First-principles data

With r²SCAN, we obtain for CN3Ti4 (Pm-3m) (remark: metallic, and in good metals electrons carry most of the heat) an electronic contribution to the thermal conductivity at room temperature (Wiedemann–Franz law) of 43 W m⁻¹ K⁻¹, a bulk-to-shear modulus ratio of 1.38, a longitudinal speed of sound of 10.4 km s⁻¹, a transverse wave speed cT of 6.31 km s⁻¹, a mean acoustic wave velocity of 6.97 km s⁻¹, a Debye temperature θD of 976 K and a minimum phonon thermal conductivity of 2.8 W m⁻¹ K⁻¹.

Calculations on Cs4Cu3F10 (C2/m) with r2SCAN+U yield a Bader volume averaged over Cs sites of 33.7 Å³, a Bader volume averaged over Cu sites of 8.9 Å³ and a Bader volume averaged over F sites of 14.7 Å³.